Task: estimate the r2SCAN+rVV10 result for Al3Te3I in Pnma.
Answer: average on-site force constant of Al 134 N/m, average on-site force constant of Te 111 N/m and average on-site force constant of I 65 N/m

Task: estimate the r2SCAN+U result for BaMnF5 in P212121.
Answer: average on-site force constant of Ba 84 N/m, average on-site force constant of Mn 430 N/m and average on-site force constant of F 109 N/m

Task: estimate the r2SCAN+rVV10 result for Bi4Te5S in Cm.
Answer: average on-site force constant of Bi 74 N/m, average on-site force constant of Te 69 N/m and average on-site force constant of S 61 N/m

Q: What does r²SCAN give for Ba3InCl3F6 in P63/m?
A: The average on-site force constant of Ba is 89 N/m, the average on-site force constant of In is 322 N/m, the average on-site force constant of Cl is 48 N/m and the average on-site force constant of F is 90 N/m.

Q: What does r²SCAN give for LaRhSbO6 in P312?
A: The average on-site force constant of La is 128 N/m, the average on-site force constant of Rh is 584 N/m, the average on-site force constant of Sb is 531 N/m and the average on-site force constant of O is 208 N/m.

Q: What does r²SCAN give for L12 YPd3?
A: The average on-site force constant of Y is 121 N/m and the average on-site force constant of Pd is 97 N/m.

Q: What does r²SCAN give for Sr3N2 in R-3?
A: The average on-site force constant of Sr is 99 N/m and the average on-site force constant of N is 81 N/m.

Q: What does r2SCAN+rVV10 give for Sr5Sn2P6 in Pbam?
A: The average on-site force constant of Sr is 73 N/m, the average on-site force constant of Sn is 168 N/m and the average on-site force constant of P is 104 N/m.

Q: What does r²SCAN give for Hf(SO4)2 in Pnma?
A: The average on-site force constant of Hf is 361 N/m, the average on-site force constant of S is 1259 N/m and the average on-site force constant of O is 389 N/m.

Task: estimate the r2SCAN+rVV10 result for ZnB2C8N8 in P-3m1.
Answer: average on-site force constant of Zn 105 N/m, average on-site force constant of B 504 N/m, average on-site force constant of C 846 N/m and average on-site force constant of N 698 N/m

Q: What does r²SCAN give for KIn3Cr2O8(OH)6 in R-3m?
A: The average on-site force constant of K is 33 N/m, the average on-site force constant of In is 285 N/m, the average on-site force constant of Cr is 1000 N/m, the average on-site force constant of O is 319 N/m and the average on-site force constant of H is 268 N/m.

Q: What does r2SCAN+rVV10 give for NaLa6OsI12 in R-3?
A: The average on-site force constant of Na is 26 N/m, the average on-site force constant of La is 104 N/m, the average on-site force constant of Os is 140 N/m and the average on-site force constant of I is 44 N/m.